{"formula": "FeRu4Al5", "sg": "P4/mmm", "xc": "r²SCAN", "max. atomic-sphere spin moment m_s [Bohr magnetons]": 2.50}
{"formula": "MnPd5Au6", "sg": "Immm", "xc": "r²SCAN", "max. atomic-sphere spin moment m_s [Bohr magnetons]": 4.34}
{"formula": "tetragonal Zr5Mn4In", "sg": "P4/mmm, #123", "xc": "r²SCAN", "max. atomic-sphere spin moment m_s [Bohr magnetons]": 3.76}
{"formula": "monoclinic AgPd2O4", "sg": "C2/m, #12", "xc": "r²SCAN", "max. atomic-sphere spin moment m_s [Bohr magnetons]": 0.25}
{"formula": "triclinic Cu3Co3Te2O16", "sg": "P1, #1", "xc": "r2SCAN+U", "max. atomic-sphere spin moment m_s [Bohr magnetons]": 0.97}
{"formula": "cubic MoMn4Ru", "sg": "F-43m, #216", "xc": "r²SCAN", "max. atomic-sphere spin moment m_s [Bohr magnetons]": 2.83}
{"formula": "tetragonal Rb3MnCl5", "sg": "I4/mcm, #140", "xc": "r2SCAN+U+rVV10", "max. atomic-sphere spin moment m_s [Bohr magnetons]": 4.30}
{"formula": "monoclinic W2Mn4Al3C3", "sg": "C2/c, #15", "xc": "r²SCAN", "max. atomic-sphere spin moment m_s [Bohr magnetons]": 2.68, "energy difference E_non-AM − E_AM between the most stable non-altermagnetic and altermagnetic orders [meV per magnetic atom]": -18}